Within r2SCAN+rVV10, K2C2 (dipotassium acetylide) in Immm, orthorhombic is found to have a volume of the conventional unit cell (8 atoms) of 205.8 Å³.

Within r²SCAN, TlRb3F6 in P2_1/c, monoclinic is found to have a unit cell volume (Z = 2) of 412.8 Å³.

Within r²SCAN, SnCs4GeI12 in R-3m, rhombohedral is found to have a conventional cell volume (hexagonal axes, 54 atoms) of 2435 Å³ and a volume per atom of 45.09 Å³.

Within GGA-PBE, Mg5HgGa3Al in R3m is found to have a conventional cell volume (hexagonal axes) of 598.5 Å³ and a number of formula units Z of 3.

Within GGA-PBEsol, Ti4PdNi3 in Cm, monoclinic is found to have a conventional cell volume of 216.7 Å³ and a number of atoms in the cell of 16.

Within r2SCAN+U+rVV10, VTl2Cl5 in P4/mmm, tetragonal is found to have a cell volume of 224.6 Å³ and a number of formula units Z of 1.

Within r2SCAN+SOC, Pt4Zr4SiGe3 in Pm, monoclinic is found to have a cell volume V of 202.9 Å³ and a number of formula units Z of 1.

Within GGA-PBEsol, AlGa2ScO6 in C2/m, monoclinic is found to have a conventional cell volume of 202.9 Å³ and a number of atoms in the cell of 20.